DFT results

Q: What does r2SCAN+rVV10 give for W2TeSe3 [P3m1]?
A: The bulk/shear modulus ratio is 1.33, the P-wave velocity V<sub>P</sub> is 3.27 km/s, the transverse elastic wave velocity v<sub>t</sub> is 2.00 km/s, the Debye velocity is 2.21 km/s, the Debye temperature (Θ<sub>D</sub>) is 236 K and the minimum lattice contribution to the thermal conductivity is 0.52 W/(m·K).

Q: What does r2SCAN+rVV10 give for SrCaBi<sub>6</sub> [P4/mmm] (remark: metallic, and in good metals electrons carry most of the heat)?
A: The bulk/shear modulus ratio is 4.40, the P-wave velocity V<sub>P</sub> is 2.64 km/s, the transverse elastic wave velocity v<sub>t</sub> is 1.10 km/s, the Debye velocity is 1.25 km/s, the Debye temperature (Θ<sub>D</sub>) is 118 K and the minimum lattice contribution to the thermal conductivity is 0.27 W/(m·K).

Q: What does r2SCAN give for YCr<sub>2</sub>Si<sub>2</sub> [I4/mmm] (remark: metallic, and in good metals electrons carry most of the heat)?
A: The bulk/shear modulus ratio is 1.43, the P-wave velocity V<sub>P</sub> is 6.32 km/s, the transverse elastic wave velocity v<sub>t</sub> is 3.80 km/s, the Debye velocity is 4.21 km/s, the Debye temperature (Θ<sub>D</sub>) is 487 K and the minimum lattice contribution to the thermal conductivity is 1.2 W/(m·K).

Task: estimate the r2SCAN result for Sr<sub>3</sub>Al<sub>2</sub>N<sub>4</sub> [C2/c].
Answer: bulk/shear modulus ratio 1.76, P-wave velocity V<sub>P</sub> 6.27 km/s, transverse elastic wave velocity v<sub>t</sub> 3.57 km/s, Debye velocity 3.96 km/s, Debye temperature (Θ<sub>D</sub>) 476 K and minimum lattice contribution to the thermal conductivity 1.2 W/(m·K)

Task: estimate the r2SCAN result for ZrVB<sub>2</sub> [Amm2] (remark: metallic, and in good metals electrons carry most of the heat).
Answer: bulk/shear modulus ratio 1.26, P-wave velocity V<sub>P</sub> 8.29 km/s, transverse elastic wave velocity v<sub>t</sub> 5.15 km/s, Debye velocity 5.67 km/s, Debye temperature (Θ<sub>D</sub>) 751 K and minimum lattice contribution to the thermal conductivity 2.0 W/(m·K)

Q: What does r2SCAN give for Bi<sub>3</sub>ScTi<sub>3</sub>O<sub>12</sub> [Pc]?
A: The bulk/shear modulus ratio is 1.75, the P-wave velocity V<sub>P</sub> is 5.05 km/s, the transverse elastic wave velocity v<sub>t</sub> is 2.88 km/s, the Debye velocity is 3.20 km/s, the Debye temperature (Θ<sub>D</sub>) is 411 K and the minimum lattice contribution to the thermal conductivity is 1.1 W/(m·K).

Q: What does r2SCAN give for Sc<sub>3</sub>Zr<sub>2</sub>Zn [P4/mmm] (remark: metallic, and in good metals electrons carry most of the heat)?
A: The bulk/shear modulus ratio is 1.78, the P-wave velocity V<sub>P</sub> is 5.11 km/s, the transverse elastic wave velocity v<sub>t</sub> is 2.90 km/s, the Debye velocity is 3.22 km/s, the Debye temperature (Θ<sub>D</sub>) is 342 K and the minimum lattice contribution to the thermal conductivity is 0.77 W/(m·K).

Task: estimate the r2SCAN result for La10Bi8O27 [P1].
Answer: bulk/shear modulus ratio 2.14, P-wave velocity V<sub>P</sub> 3.77 km/s, transverse elastic wave velocity v<sub>t</sub> 2.02 km/s, Debye velocity 2.26 km/s, Debye temperature (Θ<sub>D</sub>) 256 K and minimum lattice contribution to the thermal conductivity 0.63 W/(m·K)

Q: What does r2SCAN give for CoNi<sub>2</sub>Cu [R-3m] (remark: metallic, and in good metals electrons carry most of the heat)?
A: The bulk/shear modulus ratio is 2.29, the P-wave velocity V<sub>P</sub> is 5.92 km/s, the transverse elastic wave velocity v<sub>t</sub> is 3.11 km/s, the Debye velocity is 3.48 km/s, the Debye temperature (Θ<sub>D</sub>) is 469 K and the minimum lattice contribution to the thermal conductivity is 1.4 W/(m·K).

Q: What does r2SCAN give for potassium dawsonite (KAl(CO<sub>3</sub>)(OH)<sub>2</sub>)?
A: The bulk/shear modulus ratio is 3.16, the P-wave velocity V<sub>P</sub> is 5.23 km/s, the transverse elastic wave velocity v<sub>t</sub> is 2.47 km/s, the Debye velocity is 2.78 km/s, the Debye temperature (Θ<sub>D</sub>) is 377 K and the minimum lattice contribution to the thermal conductivity is 1.2 W/(m·K).

Task: estimate the r2SCAN result for Nb2RuIr3 [Cmmm] (remark: metallic, and in good metals electrons carry most of the heat).
Answer: bulk/shear modulus ratio 2.02, P-wave velocity V<sub>P</sub> 5.64 km/s, transverse elastic wave velocity v<sub>t</sub> 3.08 km/s, Debye velocity 3.44 km/s, Debye temperature (Θ<sub>D</sub>) 414 K and minimum lattice contribution to the thermal conductivity 1.1 W/(m·K)

Q: What does r2SCAN give for TaW<sub>3</sub> [Cm] (remark: metallic, and in good metals electrons carry most of the heat)?
A: The bulk/shear modulus ratio is 2.24, the P-wave velocity V<sub>P</sub> is 4.98 km/s, the transverse elastic wave velocity v<sub>t</sub> is 2.64 km/s, the Debye velocity is 2.95 km/s, the Debye temperature (Θ<sub>D</sub>) is 346 K and the minimum lattice contribution to the thermal conductivity is 0.89 W/(m·K).

Q: What does r2SCAN give for Mg<sub>3</sub>Zr<sub>2</sub>Pt<sub>2</sub> [R-3m] (remark: metallic, and in good metals electrons carry most of the heat)?
A: The bulk/shear modulus ratio is 2.73, the P-wave velocity V<sub>P</sub> is 4.38 km/s, the transverse elastic wave velocity v<sub>t</sub> is 2.17 km/s, the Debye velocity is 2.44 km/s, the Debye temperature (Θ<sub>D</sub>) is 269 K and the minimum lattice contribution to the thermal conductivity is 0.66 W/(m·K).

Q: What does r2SCAN give for Sc<sub>2</sub>ZrRh<sub>3</sub> [P4/mmm] (remark: metallic, and in good metals electrons carry most of the heat)?
A: The bulk/shear modulus ratio is 6.15, the P-wave velocity V<sub>P</sub> is 4.65 km/s, the transverse elastic wave velocity v<sub>t</sub> is 1.70 km/s, the Debye velocity is 1.93 km/s, the Debye temperature (Θ<sub>D</sub>) is 223 K and the minimum lattice contribution to the thermal conductivity is 0.68 W/(m·K).

Q: What does r2SCAN give for In<sub>9</sub>GaBi<sub>2</sub> [P4/mmm] (remark: metallic, and in good metals electrons carry most of the heat)?
A: The bulk/shear modulus ratio is 9.49, the P-wave velocity V<sub>P</sub> is 2.46 km/s, the transverse elastic wave velocity v<sub>t</sub> is 0.75 km/s, the Debye velocity is 0.85 km/s, the Debye temperature (Θ<sub>D</sub>) is 84 K and the minimum lattice contribution to the thermal conductivity is 0.24 W/(m·K).

Q: What does r2SCAN give for Ca<sub>2</sub>LaS<sub>3</sub> [P-3m1] (remark: metallic, and in good metals electrons carry most of the heat)?
A: The bulk/shear modulus ratio is 1.58, the P-wave velocity V<sub>P</sub> is 5.84 km/s, the transverse elastic wave velocity v<sub>t</sub> is 3.42 km/s, the Debye velocity is 3.80 km/s, the Debye temperature (Θ<sub>D</sub>) is 392 K and the minimum lattice contribution to the thermal conductivity is 0.85 W/(m·K).

Task: estimate the r2SCAN+rVV10 result for Ba2BeAs2 [Ibam].
Answer: bulk/shear modulus ratio 1.84, P-wave velocity V<sub>P</sub> 3.79 km/s, transverse elastic wave velocity v<sub>t</sub> 2.13 km/s, Debye velocity 2.37 km/s, Debye temperature (Θ<sub>D</sub>) 231 K and minimum lattice contribution to the thermal conductivity 0.48 W/(m·K)

Task: estimate the r2SCAN result for Pr3Tl5 [Cmcm] (remark: metallic, and in good metals electrons carry most of the heat).
Answer: bulk/shear modulus ratio 2.35, P-wave velocity V<sub>P</sub> 2.93 km/s, transverse elastic wave velocity v<sub>t</sub> 1.52 km/s, Debye velocity 1.71 km/s, Debye temperature (Θ<sub>D</sub>) 165 K and minimum lattice contribution to the thermal conductivity 0.35 W/(m·K)

Q: What does r2SCAN give for SrPtGe<sub>2</sub> [Cmcm] (remark: metallic, and in good metals electrons carry most of the heat)?
A: The bulk/shear modulus ratio is 2.43, the P-wave velocity V<sub>P</sub> is 3.96 km/s, the transverse elastic wave velocity v<sub>t</sub> is 2.04 km/s, the Debye velocity is 2.28 km/s, the Debye temperature (Θ<sub>D</sub>) is 244 K and the minimum lattice contribution to the thermal conductivity is 0.57 W/(m·K).

Task: estimate the r2SCAN result for Mg5ZrZn6 [Cmmm] (remark: metallic, and in good metals electrons carry most of the heat).
Answer: bulk/shear modulus ratio 2.18, P-wave velocity V<sub>P</sub> 4.69 km/s, transverse elastic wave velocity v<sub>t</sub> 2.50 km/s, Debye velocity 2.80 km/s, Debye temperature (Θ<sub>D</sub>) 321 K and minimum lattice contribution to the thermal conductivity 0.80 W/(m·K)

Task: estimate the r2SCAN result for Ta<sub>3</sub>W<sub>2</sub>Rh [P4/mmm] (remark: metallic, and in good metals electrons carry most of the heat).
Answer: bulk/shear modulus ratio 3.42, P-wave velocity V<sub>P</sub> 4.58 km/s, transverse elastic wave velocity v<sub>t</sub> 2.10 km/s, Debye velocity 2.37 km/s, Debye temperature (Θ<sub>D</sub>) 277 K and minimum lattice contribution to the thermal conductivity 0.75 W/(m·K)

Q: What does r2SCAN+U give for CdCo(AsO<sub>4</sub>)(OH) [Pnma]?
A: The bulk/shear modulus ratio is 2.41, the P-wave velocity V<sub>P</sub> is 5.31 km/s, the transverse elastic wave velocity v<sub>t</sub> is 2.74 km/s, the Debye velocity is 3.07 km/s, the Debye temperature (Θ<sub>D</sub>) is 409 K and the minimum lattice contribution to the thermal conductivity is 1.2 W/(m·K).

Task: estimate the r2SCAN result for AgBiMo<sub>2</sub>O<sub>8</sub> [I-4].
Answer: bulk/shear modulus ratio 3.03, P-wave velocity V<sub>P</sub> 4.41 km/s, transverse elastic wave velocity v<sub>t</sub> 2.11 km/s, Debye velocity 2.37 km/s, Debye temperature (Θ<sub>D</sub>) 298 K and minimum lattice contribution to the thermal conductivity 0.85 W/(m·K)

Q: What does r2SCAN give for La<sub>3</sub>NiIr<sub>2</sub>Sn<sub>3</sub> [P-62m] (remark: metallic, and in good metals electrons carry most of the heat)?
A: The bulk/shear modulus ratio is 2.23, the P-wave velocity V<sub>P</sub> is 4.07 km/s, the transverse elastic wave velocity v<sub>t</sub> is 2.16 km/s, the Debye velocity is 2.41 km/s, the Debye temperature (Θ<sub>D</sub>) is 253 K and the minimum lattice contribution to the thermal conductivity is 0.58 W/(m·K).